DFT results

Task: estimate the r2SCAN result for Pt3ScTi3Y2 [Amm2, No. 38].
Answer: unit cell volume 359.0 Å³ and number of atoms in the cell 18